DFT results

ScInN2 [Cm] by GGA-PBEsol → unit-cell volume 381.5 Å³, number of atoms in the cell 32, volume per atom 11.92 Å³